DFT results

When Ba2LaS3 [P-3m1] is calculated with r2SCAN+rVV10, the permittivity at 633 nm (ε1) is 1.8 and the permittivity at 633 nm (ε2) is 2.0.

We ran r2SCAN on ZrMn4Si2 [P42/mnm] and found that its permittivity at 633 nm (ε1) is 1.9 and its permittivity at 633 nm (ε2) is 20.

We ran r2SCAN on AcRh2Si [Cmcm] and found that its permittivity at 633 nm (ε1) is 2.4 and its permittivity at 633 nm (ε2) is 20.

We ran r2SCAN on tetragonal PrPt2B2C [I4/mmm] and found that its permittivity at 633 nm (ε1) is 4.7 and its permittivity at 633 nm (ε2) is 12.

When tetragonal Ba2RuRhSi2 [P-4m2] is calculated with r2SCAN+rVV10, the permittivity at 633 nm (ε1) is 1.0 and the permittivity at 633 nm (ε2) is 7.5.

We ran r2SCAN on tetragonal Ba2Au3GaAl4 [P-4m2] and found that its permittivity at 633 nm (ε1) is -8.7 and its permittivity at 633 nm (ε2) is 16.

We ran r2SCAN on orthorhombic La2Ir2CuSi3 [Amm2] and found that its permittivity at 633 nm (ε1) is 7.3 and its permittivity at 633 nm (ε2) is 18.

When tetragonal BaCaLa2Ni [P4/mmm] is calculated with r2SCAN, the permittivity at 633 nm (ε1) is -6.0 and the permittivity at 633 nm (ε2) is 17.

We ran r2SCAN on tetragonal AgGa14Al [P4/mmm] and found that its permittivity at 633 nm (ε1) is -59 and its permittivity at 633 nm (ε2) is 20.

When tetragonal ordered RuSn0.5Si0.5 [P4/mmm] is calculated with r2SCAN, the permittivity at 633 nm (ε1) is 6.4 and the permittivity at 633 nm (ε2) is 19.

When tetragonal Y2Rh5InB2 [P4/mbm] is calculated with r2SCAN, the permittivity at 633 nm (ε1) is 3.9 and the permittivity at 633 nm (ε2) is 19.

We ran r2SCAN+rVV10 on monoclinic C10H8BrS8 [C2/c] and found that its permittivity at 633 nm (ε1) is 4.0 and its permittivity at 633 nm (ε2) is 0.61.

We ran r2SCAN on orthorhombic Zr4PdN2 [Cmcm] and found that its permittivity at 633 nm (ε1) is 0.23 and its permittivity at 633 nm (ε2) is 17.

When tetragonal Y4RuPd3 [P4/mmm] is calculated with r2SCAN, the permittivity at 633 nm (ε1) is -5.3 and the permittivity at 633 nm (ε2) is 12.

We ran r2SCAN+rVV10 on orthorhombic Sn3S [Pmm2] and found that its permittivity at 633 nm (ε1) is -5.6 and its permittivity at 633 nm (ε2) is 20.

When monoclinic Sc4Ga2S [C2/m] is calculated with r2SCAN, the permittivity at 633 nm (ε1) is 1.5 and the permittivity at 633 nm (ε2) is 16.